Computed values

crystal & symmetry & case & method & result \\
\hline
intermetallic Zr2CuAl5 & Pbam & - & DFT (r2SCAN) & energy above hull 1 meV/atom; cohesive energy 4.68 eV/atom; states at Fermi level 0.26 per eV per atom; unenhanced Sommerfeld coefficient 4.80 mJ/(mol K²); density 4.77 g/cm³ \\
cubic perovskite BaNbO3 & Pm-3m & at 5 GPa & DFT (r2SCAN) & lowest optical phonon at the zone centre (negative if imaginary) 145.7 cm⁻¹; mean linear thermal expansion coefficient at 300 K 5.724 10⁻⁶/K; mean Grüneisen parameter at 300 K 1.426; heat capacity at constant pressure at 300 K 101.70 J/(mol K); entropy at 298.15 K 105.50 J/(mol K) \\
Sc2Pd3Ag4 & C2/m & - & DFT (r2SCAN) & energy above hull 59 meV/atom; cohesive energy 4.00 eV/atom; states at Fermi level 0.49 per eV per atom; unenhanced Sommerfeld coefficient 10.44 mJ/(mol K²); density 9.17 g/cm³ \\
Y2Cu3ZnGe4 & P-4m2 & - & DFT (r2SCAN) & energy above hull 35 meV/atom; cohesive energy 4.19 eV/atom; states at Fermi level 0.22 per eV per atom; unenhanced Sommerfeld coefficient 5.3 mJ/(mol K²); density 7.04 g/cm³ \\
intermetallic NbMoAl6 & P4/mmm & - & PBEsol+DMFT & electronic heat capacity coefficient γ 12.816 mJ/(mol K²) \\
tantalum hafnium vanadium nitride (TaHfVN3) & P-6 & - & PBEsol+DMFT & electronic heat capacity coefficient γ 5.208 mJ/(mol K²) \\
intermetallic WTiAl10 & P312 & - & PBEsol+DMFT & electronic heat capacity coefficient γ 16.16 mJ/(mol K²) \\
cesium rubidium calcium fluoride (Cs2RbCaF6) & Fm-3m & - & DFT (r2SCAN) & energy above hull 111 meV/atom; cohesive energy 3.89 eV/atom; states at Fermi level 0.82 per eV per atom; unenhanced Sommerfeld coefficient 19.2 mJ/(mol K²); density 3.80 g/cm³ \\